First-principles data

cubic lead sulfide (100)/tetragonal Ag₂BaGeS₄(001) heterostructure by r2SCAN+rVV10 with HSE06 band edges -> VBO (PbS relative to Ag₂BaGeS₄) 0.50 eV
As₂SO₆ [P2₁2₁2] by r2SCAN+rVV10 -> shear modulus 13.9 GPa, elastic modulus 35.9 GPa, Poisson's coefficient ν 0.29, calculated density 3.68 g/cm3, bulk modulus (K) 26.5 GPa, universal anisotropy 3.0